We ran a photovoltaic cell's simulation (drift-diffusion, with HSE06's gap and AMSET on r2SCAN's bands) on perovskite HoGaO3 and found that its power conversion efficiency (PCE) under sunlight is 0 %.